Computed values

compound	space group	functional	result
Ag2PbCdCl6	R3	r²SCAN	unit-cell volume (hexagonal axes) 779.9 Å³; number of atoms in the cell 30
Ga5AlP4As2	Cm	PET-OMat-S (machine-learned potential)	unit-cell volume 522.4 Å³; number of formula units Z 2
RhCo	Fd-3m	DFT-LDA	unit-cell volume 380.7 Å³; number of formula units Z 16
Mg3Ga2	Immm	r²SCAN	unit-cell volume 200.3 Å³; number of formula units Z 2; volume per atom 20.03 Å³
WC-type ZrTe	-	GGA-PBEsol	unit-cell volume 46.59 Å³; number of atoms in the cell 2
MgRhNi2C	P4/mmm	PET-OMat-S (machine-learned potential)	unit-cell volume 59.23 Å³; number of formula units Z 1
Ni10Au2InCo3	Pmmm	GGA-PBEsol	unit-cell volume 189.8 Å³; number of atoms in the cell 16
LiCr2Te4	C2/m	r²SCAN	unit-cell volume 356.4 Å³; number of formula units Z 2